Computed values

Crystal, Space group, Theory, Remark, Result
ZnPtSb, F-43m, DFT-PBEsol, -, volume 20 A^3/atom
Au₂InTe₄, "I4₁/amd, tetragonal", r2SCAN+rVV10, -, DOS at the Fermi level 0.34 per eV per atom
HfVGe4, C2/m, DFT-PBEsol, -, softest optical mode frequency at q = 0 (negative if unstable) 109.0 cm-1
TiPtCuZn, "I4̄m2, tetragonal", DFT-PBEsol, -, heat of formation -0.5 eV per atom
CuMnCl₄, "P2/m, monoclinic", DFT-HSE06, -, maximum magnitude of the atomic-sphere moment μ(Mn) 4.44 μB; maximum magnitude of the atomic-sphere moment μ(Cu) 0.68 μB; maximum magnitude of the atomic-sphere moment μ(Cl) 0.11 μB
TiAl2Ge, I4/mmm, DFT-r2SCAN, -, 3d-projected electron count per Ti site in the occupied bands 3.2; occupied Ti 3d band center relative to the Fermi level -2.10 eV; 3p-projected electron count per Al site in the occupied bands 2.2; occupied Al 3p band center relative to the Fermi level -4.38 eV; 4s-projected electron count per Ge site in the occupied bands 1.4; occupied Ge 4s band center relative to the Fermi level -8.95 eV
ZrTiPt2Pd4, P4/mmm, DFT-r2SCAN, -, optical reflectance for 589 nm light 63.63 %; RI at 589 nm 5.309; 589 nm extinction coefficient 4.312; RI at 193 nm 1.044; 193 nm extinction coefficient 2.033
Ba₂Ca₂As₂O, "I4/mmm, tetragonal", r2SCAN+SOC, "The undoped crystal's own electrons and holes change the coefficient by 10 μV/K or more up to 10¹⁸ per cm³ at 900 K, and the second set's often at heavier doping and lower temperature too. Those values hang on the gap, and on giving electrons and holes the same relaxation time. r2SCAN usually makes a gap too narrow. HSE06 gives these bands a gap of 0.97 eV", carrier concentration n = p in the undoped material at 600 K 2.3e+16 per cm³; carrier concentration n = p in the undoped material at 900 K 4.9e+17 per cm³